crystal, space group, method, energy above the hull (EAH) [meV/atom], volumetric mass density [g/cm³]
Zr2AlFeCa3SiO12, "I-42d, No. 122", r2SCAN+U, 0.0, 4.08